DFT results

crystal & space group & observed & method & result \\
\hline
ScNiCu & Cmcm & - & r2SCAN meta-GGA & E$_{hull}$ 14 meV/atom; cohesion energy 4.54 eV/atom; electronic density of states at the Fermi level N(E$_F$) 0.67 per eV per atom; unrenormalised electronic heat capacity coefficient 4.71 mJ/(mol K²); ρ 6.38 g/cm³ \\
ordered W$_{0.5}$Mo$_{0.5}$Co$_3$ & P$\bar{6}$m2 & - & r2SCAN meta-GGA & E$_{hull}$ 97 meV/atom; cohesion energy 5.15 eV/atom; electronic density of states at the Fermi level N(E$_F$) 0.66 per eV per atom; unrenormalised electronic heat capacity coefficient 6.20 mJ/(mol K²); ρ 11.42 g/cm³; SOC-corrected formation energy 0.098 eV/atom \\
NiRhAl$_2$ & P4/mmm & - & r2SCAN meta-GGA & E$_{hull}$ 48 meV/atom; cohesion energy 5.19 eV/atom; electronic density of states at the Fermi level N(E$_F$) 0.51 per eV per atom; unrenormalised electronic heat capacity coefficient 4.80 mJ/(mol K²); ρ 7.10 g/cm³ \\
Ba$_2$MgAg$_3$In$_4$ & P$\bar{4}$m2 & - & r2SCAN meta-GGA & E$_{hull}$ 87 meV/atom; cohesion energy 2.76 eV/atom; electronic density of states at the Fermi level N(E$_F$) 0.61 per eV per atom; unrenormalised electronic heat capacity coefficient 14.4 mJ/(mol K²); ρ 6.53 g/cm³ \\
Mg$_3$PtGa$_3$Si$_2$ & P$\bar{6}$2m & - & r2SCAN meta-GGA & E$_{hull}$ 23 meV/atom; cohesion energy 3.53 eV/atom; electronic density of states at the Fermi level N(E$_F$) 0.17 per eV per atom; unrenormalised electronic heat capacity coefficient 3.60 mJ/(mol K²); ρ 5.76 g/cm³; SOC-corrected formation energy -0.338 eV/atom \\
Li$_2$PtP$_2$ & P4/mbm & - & r2SCAN meta-GGA & E$_{hull}$ 58 meV/atom; cohesion energy 3.92 eV/atom; electronic density of states at the Fermi level N(E$_F$) 0.25 per eV per atom; unrenormalised electronic heat capacity coefficient 2.90 mJ/(mol K²); ρ 6.02 g/cm³; SOC-corrected formation energy -0.794 eV/atom \\
HfZr$_2$Ni$_2$Pd$_2$As$_4$ & Pm & - & r2SCAN meta-GGA & E$_{hull}$ 36 meV/atom; cohesion energy 5.10 eV/atom; electronic density of states at the Fermi level N(E$_F$) 0.11 per eV per atom; unrenormalised electronic heat capacity coefficient 3.0 mJ/(mol K²); ρ 8.68 g/cm³; SOC-corrected formation energy -0.854 eV/atom \\
Y2Ge3 & P4/mbm & - & r2SCAN meta-GGA & E$_{hull}$ 79 meV/atom; cohesion energy 4.72 eV/atom; electronic density of states at the Fermi level N(E$_F$) 0.33 per eV per atom; unrenormalised electronic heat capacity coefficient 3.85 mJ/(mol K²); ρ 6.01 g/cm³ \\
Y$_6$PtSn$_2$ & P$\bar{6}$2m & - & r2SCAN meta-GGA & E$_{hull}$ 35 meV/atom; cohesion energy 4.92 eV/atom; electronic density of states at the Fermi level N(E$_F$) 0.56 per eV per atom; unrenormalised electronic heat capacity coefficient 11.88 mJ/(mol K²); ρ 6.38 g/cm³; SOC-corrected formation energy -0.814 eV/atom \\
monoclinic Sr4RhCl3 & P2/c & - & r2SCAN+rVV10 & E$_{hull}$ 80 meV/atom; cohesion energy 3.84 eV/atom; electronic density of states at the Fermi level N(E$_F$) 0.19 per eV per atom; unrenormalised electronic heat capacity coefficient 3.68 mJ/(mol K²); ρ 3.81 g/cm³ \\
Mg4Pd2Ga5 & P2/m & - & r2SCAN meta-GGA & E$_{hull}$ 72 meV/atom; cohesion energy 2.99 eV/atom; electronic density of states at the Fermi level N(E$_F$) 0.32 per eV per atom; unrenormalised electronic heat capacity coefficient 8.4 mJ/(mol K²); ρ 5.69 g/cm³ \\
HfNi12Al3 & P4/mmm & - & r2SCAN meta-GGA & E$_{hull}$ 7 meV/atom; cohesion energy 5.00 eV/atom; electronic density of states at the Fermi level N(E$_F$) 0.55 per eV per atom; unrenormalised electronic heat capacity coefficient 21.0 mJ/(mol K²); ρ 8.80 g/cm³; SOC-corrected formation energy -0.437 eV/atom \\
La$_2$SiP$_4$ & P2$_1$/m & - & r2SCAN meta-GGA & E$_{hull}$ 96 meV/atom; cohesion energy 4.77 eV/atom; electronic density of states at the Fermi level N(E$_F$) 0.16 per eV per atom; unrenormalised electronic heat capacity coefficient 2.59 mJ/(mol K²); ρ 4.43 g/cm³ \\
Zr$_{10}$FeSb$_5$ & I422 & - & r2SCAN meta-GGA & E$_{hull}$ 2 meV/atom; cohesion energy 5.35 eV/atom; electronic density of states at the Fermi level N(E$_F$) 0.66 per eV per atom; unrenormalised electronic heat capacity coefficient 25.0 mJ/(mol K²); ρ 7.55 g/cm³; SOC-corrected formation energy -0.703 eV/atom \\
GdHg$_3$ & P6$_3$/mmc & - & r2SCAN meta-GGA & E$_{hull}$ 0.0 meV/atom; cohesion energy 1.76 eV/atom; electronic density of states at the Fermi level N(E$_F$) 0.48 per eV per atom; unrenormalised electronic heat capacity coefficient 4.56 mJ/(mol K²); ρ 13.23 g/cm³; SOC-corrected formation energy -0.467 eV/atom \\
BaSr7Nb8O24 & Pm-3m & - & r2SCAN meta-GGA & E$_{hull}$ 3 meV/atom; cohesion energy 6.45 eV/atom; electronic density of states at the Fermi level N(E$_F$) 0.25 per eV per atom; unrenormalised electronic heat capacity coefficient 24.0 mJ/(mol K²); ρ 5.89 g/cm³ \\
CrFe$_2$ & I4/mmm & - & r2SCAN meta-GGA & E$_{hull}$ 177 meV/atom; cohesion energy 4.10 eV/atom; electronic density of states at the Fermi level N(E$_F$) 0.77 per eV per atom; unrenormalised electronic heat capacity coefficient 5.43 mJ/(mol K²); ρ 7.70 g/cm³ \\
V$_3$O$_5$F & C2/m & - & r2SCAN+U & E$_{hull}$ 21 meV/atom; electronic density of states at the Fermi level N(E$_F$) 0.21 per eV per atom; unrenormalised electronic heat capacity coefficient 4.50 mJ/(mol K²); ρ 4.57 g/cm³ \\
cubic nickel diarsenide (NiAs2) & - & density 7.24 g/cm³ (pyrite, 298 K) & r2SCAN meta-GGA & E$_{hull}$ 18 meV/atom; cohesion energy 3.73 eV/atom; electronic density of states at the Fermi level N(E$_F$) 0.22 per eV per atom; unrenormalised electronic heat capacity coefficient 1.53 mJ/(mol K²); ρ 7.29 g/cm³ \\
La$_2$Ir$_3$AgSb$_4$ & P$\bar{4}$m2 & - & r2SCAN meta-GGA & E$_{hull}$ 58 meV/atom; cohesion energy 4.94 eV/atom; electronic density of states at the Fermi level N(E$_F$) 0.43 per eV per atom; unrenormalised electronic heat capacity coefficient 10.2 mJ/(mol K²); ρ 10.67 g/cm³; SOC-corrected formation energy -0.703 eV/atom \\
Sc$_3$CoAu & Fmmm & - & r2SCAN meta-GGA & E$_{hull}$ 144 meV/atom; cohesion energy 4.45 eV/atom; electronic density of states at the Fermi level N(E$_F$) 0.64 per eV per atom; unrenormalised electronic heat capacity coefficient 7.50 mJ/(mol K²); ρ 6.79 g/cm³; SOC-corrected formation energy -0.418 eV/atom \\
MgHfRhGa & F$\bar{4}$3m & - & r2SCAN meta-GGA & E$_{hull}$ 116 meV/atom; cohesion energy 4.65 eV/atom; electronic density of states at the Fermi level N(E$_F$) 0.51 per eV per atom; unrenormalised electronic heat capacity coefficient 4.84 mJ/(mol K²); ρ 9.33 g/cm³; SOC-corrected formation energy -0.560 eV/atom \\
La$_3$Ga$_4$Si$_2$ & C2/m & - & r2SCAN meta-GGA & E$_{hull}$ 0.0 meV/atom; cohesion energy 4.44 eV/atom; electronic density of states at the Fermi level N(E$_F$) 0.30 per eV per atom; unrenormalised electronic heat capacity coefficient 6.30 mJ/(mol K²); ρ 6.06 g/cm³ \\
Ca$_6$RhPt & Amm2 & - & r2SCAN+rVV10 & E$_{hull}$ 13 meV/atom; cohesion energy 3.59 eV/atom; electronic density of states at the Fermi level N(E$_F$) 0.54 per eV per atom; unrenormalised electronic heat capacity coefficient 10.16 mJ/(mol K²); ρ 3.74 g/cm³; SOC-corrected formation energy -0.420 eV/atom \\